Task: estimate the Meep, on r2SCAN+rVV10 result for SrCu₄As₂ (strontium copper arsenide) [#166].
Answer: wire grid polarizer contrast ratio at 248 nm 28.2 dB and WGP transmission T (λ = 248 nm) 44 %

Task: estimate the Meep, on r2SCAN result for Ba₄CoOs₂O₁₂ (barium cobalt osmium oxide) [#166].
Answer: wire grid polarizer contrast ratio at 248 nm 5.2 dB and WGP transmission T (λ = 248 nm) 65 %